Computed values

[DFT-r2SCAN] monoclinic NbUO5 (P2_1/c): total magnetic moment = 0.00 μB/formula unit
[DFT (LDA)] tetragonal Al2CuCo (P4/mmm): net moment = 0.00 μB/formula unit
[DFT-r2SCAN] SrCu2Si2 (I4/mmm): net moment per formula unit = 0.00 μB
[DFT-r2SCAN] tetragonal Co6LaCa5N6 (P-4m2): total magnetic moment per formula unit = 0.00 μB
[DFT-r2SCAN] Mg2SiS4 (Pna21): net magnetic moment = 0.00 μB/formula unit
[r²SCAN+rVV10] orthorhombic BiYLa (Cmcm): net moment = 0.8 μB/formula unit
[r²SCAN+rVV10] rhombohedral Sn2SrAs2 (R-3m): total magnetic moment per formula unit = 0.00 μB
[r²SCAN+rVV10] cubic PdNa2H6 (Fm-3m): net magnetic moment = 0.00 μB/formula unit
[r²SCAN+rVV10] MnFeSe2 (Pccm): magnetic moment per formula unit = 0.00 μB
[DFT-r2SCAN] monoclinic Cu4O5 (C2/m): total magnetic moment per formula unit = 0.00 μB
[DFT-r2SCAN] orthorhombic Hf2CaGeO7 (Cmcm): net moment = 0.00 μB/formula unit
[DFT-HSE06] tetragonal MnRb2F5 (P4/mmm): magnetic moment = 0.00 μB per formula unit